Simulation summary

We ran r²SCAN+rVV10 on Y4PtAsTe2 [P2/m] and found that its interband ε2 (3 eV) is 11 and its interband ε2 (5 eV) is 10.
We ran DFT (r2SCAN) on Zr5Bi [P-62m] and found that its interband ε2 (0.5 eV) is 44, its interband ε2 (0.75 eV) is 47, its interband ε2 (1 eV) is 48, its interband ε2 (1.25 eV) is 38, its interband ε2 (1.5 eV) is 30 and its interband ε2 (2 eV) is 29.
We ran r²SCAN+rVV10 on HfTe2 [P63mc] and found that its interband ε2 (0.5 eV) is 0.02, its interband ε2 (0.75 eV) is 0.15, its interband ε2 (1 eV) is 6.6, its interband ε2 (1.25 eV) is 12, its interband ε2 (1.5 eV) is 28 and its interband ε2 (2 eV) is 11.
When YIn2Sn [P4/mmm] is calculated with DFT (r2SCAN), the interband ε2 (0.5 eV) is 84, the interband ε2 (0.75 eV) is 64, the interband ε2 (1 eV) is 39, the interband ε2 (1.25 eV) is 26, the interband ε2 (1.5 eV) is 25 and the interband ε2 (2 eV) is 26.
We ran DFT (r2SCAN) on SrCaPtAu [F-43m] and found that its interband ε2 (0.5 eV) is 1.6, its interband ε2 (0.75 eV) is 0.87, its interband ε2 (1 eV) is 1.8, its interband ε2 (1.25 eV) is 3.3, its interband ε2 (1.5 eV) is 6.9 and its interband ε2 (2 eV) is 21.
We ran DFT (r2SCAN) on Zr12PdZn3 [P4/mmm] and found that its interband ε2 (0.5 eV) is 101, its interband ε2 (0.75 eV) is 62, its interband ε2 (1 eV) is 49, its interband ε2 (1.25 eV) is 43, its interband ε2 (1.5 eV) is 37 and its interband ε2 (2 eV) is 23.
When TaMoSe4 [P-6m2] is calculated with r²SCAN+rVV10, the interband ε2 (3 eV) is 11 and the interband ε2 (5 eV) is 11.
We ran DFT (r2SCAN) on Ba2Mg2Al15 [R-3m] and found that its interband ε2 (0.5 eV) is 197, its interband ε2 (0.75 eV) is 105, its interband ε2 (1 eV) is 75, its interband ε2 (1.25 eV) is 53, its interband ε2 (1.5 eV) is 42 and its interband ε2 (2 eV) is 27.
When Cu5AgAl2 [Pbam] is calculated with DFT (r2SCAN), the interband ε2 (0.5 eV) is 35, the interband ε2 (0.75 eV) is 8.0, the interband ε2 (1 eV) is 3.3, the interband ε2 (1.25 eV) is 1.9, the interband ε2 (1.5 eV) is 1.3 and the interband ε2 (2 eV) is 2.5.
We ran DFT (r2SCAN) on Na15Sn4 [I-43d] and found that its interband ε2 (3 eV) is 9.4 and its interband ε2 (5 eV) is 2.0.
When V6PdGe [Pm-3] is calculated with DFT (r2SCAN), the interband ε2 (3 eV) is 19 and the interband ε2 (5 eV) is 8.9.
When ZrNbP [Pnma] is calculated with DFT (r2SCAN), the interband ε2 (3 eV) is 14 and the interband ε2 (5 eV) is 12.
When Pt7Cu [Fm-3m] is calculated with DFT (r2SCAN), the interband ε2 (0.5 eV) is 104, the interband ε2 (0.75 eV) is 66, the interband ε2 (1 eV) is 41, the interband ε2 (1.25 eV) is 31, the interband ε2 (1.5 eV) is 26 and the interband ε2 (2 eV) is 20.
We ran DFT (r2SCAN) on Mg3Ag2Ga3 [Cmcm] and found that its interband ε2 (3 eV) is 12 and its interband ε2 (5 eV) is 2.4.
We ran DFT (r2SCAN) on Mo4ZnGaC2 [P-6m2] and found that its interband ε2 (0.5 eV) is 24, its interband ε2 (0.75 eV) is 25, its interband ε2 (1 eV) is 31, its interband ε2 (1.25 eV) is 34, its interband ε2 (1.5 eV) is 28 and its interband ε2 (2 eV) is 16.
We ran DFT (r2SCAN) on MgZrCu [I4mm] and found that its interband ε2 (3 eV) is 13 and its interband ε2 (5 eV) is 7.1.
We ran DFT (r2SCAN) on Y2Rh5InSi2 [P4/mbm] and found that its interband ε2 (0.5 eV) is 48, its interband ε2 (0.75 eV) is 35, its interband ε2 (1 eV) is 32, its interband ε2 (1.25 eV) is 24, its interband ε2 (1.5 eV) is 23 and its interband ε2 (2 eV) is 17.
We ran DFT (r2SCAN) on MgMnRhCu [I-4m2] and found that its interband ε2 (3 eV) is 12 and its interband ε2 (5 eV) is 6.9.
When Cu5Au7Sn [Imm2] is calculated with DFT (r2SCAN), the interband ε2 (3 eV) is 9.3 and the interband ε2 (5 eV) is 5.2.
We ran DFT (r2SCAN) on Ti2RhIr5 [Pbam] and found that its interband ε2 (0.5 eV) is 48, its interband ε2 (0.75 eV) is 28, its interband ε2 (1 eV) is 38, its interband ε2 (1.25 eV) is 42, its interband ε2 (1.5 eV) is 23 and its interband ε2 (2 eV) is 39.
We ran DFT (r2SCAN) on Ca2YMgO [P4/mmm] and found that its interband ε2 (0.5 eV) is 18, its interband ε2 (0.75 eV) is 16, its interband ε2 (1 eV) is 15, its interband ε2 (1.25 eV) is 15, its interband ε2 (1.5 eV) is 17 and its interband ε2 (2 eV) is 13.
We ran DFT (r2SCAN) on Sc4Ir2Si [R-3m] and found that its interband ε2 (3 eV) is 12 and its interband ε2 (5 eV) is 13.
We ran DFT (r2SCAN) on ScMnCu4Al2 [P4/mmm] and found that its interband ε2 (0.5 eV) is 35, its interband ε2 (0.75 eV) is 28, its interband ε2 (1 eV) is 27, its interband ε2 (1.25 eV) is 34, its interband ε2 (1.5 eV) is 29 and its interband ε2 (2 eV) is 12.
We ran DFT (r2SCAN) on Ca3Ru4Si4 [I-43m] and found that its interband ε2 (3 eV) is 8.5 and its interband ε2 (5 eV) is 8.1.